Calculations on LaCeMg2Hg4 [R-3m, No. 166] with DFT (r2SCAN) yield an absolute local spin moment on Ce including SOC of 0.98 μ_B.
With r2SCAN+U, we obtain for K2BaPuF8 [I-4m2, No. 119] an absolute local spin moment on Pu including SOC of 3.45 μ_B and a net spin magnetic moment including spin–orbit interaction of 3.85 μB per formula unit.
Calculations on TaV2Mn3 [P4/mmm, No. 123] with DFT (r2SCAN) yield an absolute local spin moment on V including SOC of 1.95 μ_B and an absolute local spin moment on Mn including SOC of 2.76 μ_B.
Calculations on Rb3UF7 [Cm, No. 8] with r2SCAN+U yield an absolute local spin moment on U including SOC of 1.58 μ_B and a net spin magnetic moment including spin–orbit interaction of 1.90 μB per formula unit.
With r2SCAN+U, we obtain for Cs3KPu2Br9 [P-1] an absolute local spin moment on Pu including SOC of 5.02 μ_B.
Calculations on TlNiCoCl6 [P312, No. 149] with r2SCAN+U+rVV10 yield an absolute local spin moment on Ni including SOC of 1.67 μ_B and a net spin magnetic moment including spin–orbit interaction of 2.00 μB per formula unit.
With DFT (r2SCAN), we obtain for Ba2MnIr3O12 [R-3m, No. 166] an absolute local spin moment on Mn including SOC of 2.38 μ_B and an absolute local spin moment on Ir including SOC of 0.53 μ_B.
With DFT (r2SCAN), we obtain for FeNiRh2Pt [P2_1/m, No. 11] an absolute local spin moment on Fe including SOC of 3.28 μ_B and an absolute local spin moment on Ni including SOC of 0.89 μ_B.
Calculations on NaPuMo2O8 [I-4, No. 82] with DFT (r2SCAN) yield an absolute local spin moment on Pu including SOC of 4.24 μ_B and a net spin magnetic moment including spin–orbit interaction of 4.87 μB per formula unit.